Computed values

1. Cu5 Mg2 Ni1 [P4/mmm]: r2SCAN convex hull distance ΔE_hull 80 meV/atom, atomisation energy per atom 3.47 eV/atom, electronic density of states at the Fermi level N(EF) 0.37 per eV per atom, unrenormalised electronic heat capacity coefficient 6.88 mJ/(mol K²), mass density 6.95 g/cm3
2. Cu1 S1 Zr3 [Cmcm]: r2SCAN convex hull distance ΔE_hull 18 meV/atom, atomisation energy per atom 5.59 eV/atom, electronic density of states at the Fermi level N(EF) 0.97 per eV per atom, unrenormalised electronic heat capacity coefficient 11.45 mJ/(mol K²), mass density 6.39 g/cm3
3. Pd1 Pt2 Sn4 [R-3m]: r2SCAN convex hull distance ΔE_hull 7 meV/atom, atomisation energy per atom 4.57 eV/atom, electronic density of states at the Fermi level N(EF) 0.30 per eV per atom, unrenormalised electronic heat capacity coefficient 5.04 mJ/(mol K²), mass density 10.86 g/cm3, energy of formation including the spin-orbit interaction -0.483 eV/atom
4. Dy1 Li1 Sn1 [P63mc]: r2SCAN (remark: 4f levels left out) convex hull distance ΔE_hull 0.0 meV/atom, electronic density of states at the Fermi level N(EF) 0.18 per eV per atom, unrenormalised electronic heat capacity coefficient 1.26 mJ/(mol K²), mass density 6.93 g/cm3, energy of formation including the spin-orbit interaction -0.754 eV/atom
5. La6Ru2Sn [C2/m]: r2SCAN convex hull distance ΔE_hull 77 meV/atom, atomisation energy per atom 4.79 eV/atom, electronic density of states at the Fermi level N(EF) 0.78 per eV per atom, unrenormalised electronic heat capacity coefficient 16.56 mJ/(mol K²), mass density 7.23 g/cm3, energy of formation including the spin-orbit interaction -0.404 eV/atom
6. Cu1 S4 Sn1 V1 [Imma]: r2SCAN convex hull distance ΔE_hull 0.0 meV/atom, atomisation energy per atom 4.14 eV/atom, electronic density of states at the Fermi level N(EF) 0.19 per eV per atom, unrenormalised electronic heat capacity coefficient 3.22 mJ/(mol K²), mass density 4.50 g/cm3, energy of formation including the spin-orbit interaction -0.763 eV/atom
7. Cu4 Mg1 Si2 [R-3m]: r2SCAN convex hull distance ΔE_hull 96 meV/atom, atomisation energy per atom 3.86 eV/atom, electronic density of states at the Fermi level N(EF) 0.31 per eV per atom, unrenormalised electronic heat capacity coefficient 5.04 mJ/(mol K²), mass density 5.75 g/cm3
8. Al2 Au8 Zn1 [P-1]: r2SCAN convex hull distance ΔE_hull 8 meV/atom, atomisation energy per atom 3.50 eV/atom, electronic density of states at the Fermi level N(EF) 0.22 per eV per atom, unrenormalised electronic heat capacity coefficient 5.6 mJ/(mol K²), mass density 14.94 g/cm3, energy of formation including the spin-orbit interaction -0.239 eV/atom
9. Cu2 Mn1 Na2 Te4 [C2/m]: r2SCAN convex hull distance ΔE_hull 33 meV/atom, atomisation energy per atom 3.01 eV/atom, electronic density of states at the Fermi level N(EF) 0.44 per eV per atom, unrenormalised electronic heat capacity coefficient 9.36 mJ/(mol K²), mass density 5.47 g/cm3, energy of formation including the spin-orbit interaction -0.538 eV/atom
10. Al2 Mg1 Pt1 [Cmcm]: r2SCAN convex hull distance ΔE_hull 0.0 meV/atom, atomisation energy per atom 4.41 eV/atom, electronic density of states at the Fermi level N(EF) 0.32 per eV per atom, unrenormalised electronic heat capacity coefficient 3.00 mJ/(mol K²), mass density 6.61 g/cm3, energy of formation including the spin-orbit interaction -0.763 eV/atom
11. Au1 Pt1 Ti2 [P4/mmm]: r2SCAN convex hull distance ΔE_hull 42 meV/atom, atomisation energy per atom 5.32 eV/atom, electronic density of states at the Fermi level N(EF) 0.72 per eV per atom, unrenormalised electronic heat capacity coefficient 6.76 mJ/(mol K²), mass density 12.58 g/cm3, energy of formation including the spin-orbit interaction -0.717 eV/atom
12. Y3GaAl3 [Imm2]: r2SCAN convex hull distance ΔE_hull 57 meV/atom, atomisation energy per atom 4.26 eV/atom, electronic density of states at the Fermi level N(EF) 0.49 per eV per atom, unrenormalised electronic heat capacity coefficient 8.12 mJ/(mol K²), mass density 4.32 g/cm3
13. Au1 Ca2 Y1 [P4mm]: r2SCAN convex hull distance ΔE_hull 86 meV/atom, atomisation energy per atom 3.36 eV/atom, electronic density of states at the Fermi level N(EF) 0.69 per eV per atom, unrenormalised electronic heat capacity coefficient 6.52 mJ/(mol K²), mass density 4.76 g/cm3, energy of formation including the spin-orbit interaction -0.443 eV/atom
14. Heusler YAu2In [Fm-3m]: r2SCAN convex hull distance ΔE_hull 0.0 meV/atom, atomisation energy per atom 4.12 eV/atom, electronic density of states at the Fermi level N(EF) 0.39 per eV per atom, unrenormalised electronic heat capacity coefficient 3.68 mJ/(mol K²), mass density 11.82 g/cm3, energy of formation including the spin-orbit interaction -0.781 eV/atom
15. Br2 Ge3 La3 [C2/m]: r²SCAN+rVV10 convex hull distance ΔE_hull 0.0 meV/atom, atomisation energy per atom 4.91 eV/atom, electronic density of states at the Fermi level N(EF) 0.27 per eV per atom, unrenormalised electronic heat capacity coefficient 5.04 mJ/(mol K²), mass density 6.05 g/cm3
16. La5 P6 Y1 [C2/m]: r²SCAN+rVV10 convex hull distance ΔE_hull 15 meV/atom, atomisation energy per atom 5.71 eV/atom, electronic density of states at the Fermi level N(EF) 0.02 per eV per atom, unrenormalised electronic heat capacity coefficient 0.7 mJ/(mol K²), mass density 4.99 g/cm3
17. Al7 Ca3 Ni2 [R-3m]: r2SCAN convex hull distance ΔE_hull 38 meV/atom, atomisation energy per atom 3.82 eV/atom, electronic density of states at the Fermi level N(EF) 0.49 per eV per atom, unrenormalised electronic heat capacity coefficient 13.9 mJ/(mol K²), mass density 3.17 g/cm3
18. Mg4 Pd15 Ta1 [P4/mmm]: r2SCAN convex hull distance ΔE_hull 16 meV/atom, atomisation energy per atom 4.30 eV/atom, electronic density of states at the Fermi level N(EF) 0.73 per eV per atom, unrenormalised electronic heat capacity coefficient 34.6 mJ/(mol K²), mass density 10.24 g/cm3, energy of formation including the spin-orbit interaction -0.487 eV/atom
19. WFePd6 [P4/mmm]: r2SCAN convex hull distance ΔE_hull 59 meV/atom, atomisation energy per atom 4.72 eV/atom, electronic density of states at the Fermi level N(EF) 0.50 per eV per atom, unrenormalised electronic heat capacity coefficient 9.36 mJ/(mol K²), mass density 12.43 g/cm3, energy of formation including the spin-orbit interaction -0.064 eV/atom
20. Cu2 Ge1 S3 [Imm2]: r2SCAN convex hull distance ΔE_hull 11 meV/atom, atomisation energy per atom 3.83 eV/atom, electronic density of states at the Fermi level N(EF) 0.04 per eV per atom, unrenormalised electronic heat capacity coefficient 0.48 mJ/(mol K²), mass density 4.47 g/cm3; vs experiment: Cu2 Ge1 S3 (low-temperature): density = 4.46 g/cm³
21. In4 Mg4 Sn1 [I4/mmm]: r2SCAN convex hull distance ΔE_hull 78 meV/atom, atomisation energy per atom 2.27 eV/atom, electronic density of states at the Fermi level N(EF) 0.36 per eV per atom, unrenormalised electronic heat capacity coefficient 7.74 mJ/(mol K²), mass density 5.29 g/cm3, energy of formation including the spin-orbit interaction -0.080 eV/atom
22. Au4 Cu1 Mg2 Y1 [R-3m]: r2SCAN convex hull distance ΔE_hull 96 meV/atom, atomisation energy per atom 3.70 eV/atom, electronic density of states at the Fermi level N(EF) 0.36 per eV per atom, unrenormalised electronic heat capacity coefficient 6.88 mJ/(mol K²), mass density 11.06 g/cm3, energy of formation including the spin-orbit interaction -0.567 eV/atom
23. In1 La2 Y3 [Cmmm]: r2SCAN convex hull distance ΔE_hull 78 meV/atom, atomisation energy per atom 3.95 eV/atom, electronic density of states at the Fermi level N(EF) 1.03 per eV per atom, unrenormalised electronic heat capacity coefficient 14.64 mJ/(mol K²), mass density 5.57 g/cm3
24. Ag5 F2 S2 [C2/m]: r2SCAN convex hull distance ΔE_hull 13 meV/atom, atomisation energy per atom 3.04 eV/atom, electronic density of states at the Fermi level N(EF) 0.19 per eV per atom, unrenormalised electronic heat capacity coefficient 4.05 mJ/(mol K²), mass density 6.55 g/cm3
25. As2 Ge1 Pd6 [P-62m]: r2SCAN convex hull distance ΔE_hull 0.0 meV/atom, atomisation energy per atom 4.24 eV/atom, electronic density of states at the Fermi level N(EF) 0.46 per eV per atom, unrenormalised electronic heat capacity coefficient 9.81 mJ/(mol K²), mass density 10.34 g/cm3
26. Co1 Rh3 Sb4 [Pm]: r2SCAN convex hull distance ΔE_hull 67 meV/atom, atomisation energy per atom 4.29 eV/atom, electronic density of states at the Fermi level N(EF) 0.39 per eV per atom, unrenormalised electronic heat capacity coefficient 7.36 mJ/(mol K²), mass density 9.53 g/cm3, energy of formation including the spin-orbit interaction -0.377 eV/atom
27. Si1 Y1 [P21/m]: r2SCAN convex hull distance ΔE_hull 0.0 meV/atom, atomisation energy per atom 5.29 eV/atom, electronic density of states at the Fermi level N(EF) 0.45 per eV per atom, unrenormalised electronic heat capacity coefficient 2.14 mJ/(mol K²), mass density 4.47 g/cm3; vs experiment: Si1 Y1 (Cmcm): density = 4.515 g/cm³ (X-ray)
28. In3 Pd1 Sc6 [P21/m]: r2SCAN convex hull distance ΔE_hull 81 meV/atom, atomisation energy per atom 4.05 eV/atom, electronic density of states at the Fermi level N(EF) 0.74 per eV per atom, unrenormalised electronic heat capacity coefficient 17.3 mJ/(mol K²), mass density 5.42 g/cm3
29. Pb2 Pt3 Tl1 Yb3 [Amm2]: r2SCAN convex hull distance ΔE_hull 1 meV/atom, atomisation energy per atom 4.28 eV/atom, electronic density of states at the Fermi level N(EF) 0.91 per eV per atom, unrenormalised electronic heat capacity coefficient 19.26 mJ/(mol K²), mass density 14.1 g/cm3, energy of formation including the spin-orbit interaction -0.852 eV/atom
30. Au1 Ca1 Ge1 La1 [F-43m]: r2SCAN convex hull distance ΔE_hull 54 meV/atom, atomisation energy per atom 4.19 eV/atom, electronic density of states at the Fermi level N(EF) 0.11 per eV per atom, unrenormalised electronic heat capacity coefficient 1.00 mJ/(mol K²), mass density 7.33 g/cm3, energy of formation including the spin-orbit interaction -0.856 eV/atom
31. B12 Ba1 Sc1 [Fm-3m]: r2SCAN convex hull distance ΔE_hull 86 meV/atom, atomisation energy per atom 6.11 eV/atom, electronic density of states at the Fermi level N(EF) 0.10 per eV per atom, unrenormalised electronic heat capacity coefficient 3.4 mJ/(mol K²), mass density 3.59 g/cm3
32. Mn1 Si2 Ta1 Y2 [P-4m2]: r2SCAN convex hull distance ΔE_hull 62 meV/atom, atomisation energy per atom 5.41 eV/atom, electronic density of states at the Fermi level N(EF) 0.44 per eV per atom, unrenormalised electronic heat capacity coefficient 6.18 mJ/(mol K²), mass density 6.55 g/cm3, energy of formation including the spin-orbit interaction -0.616 eV/atom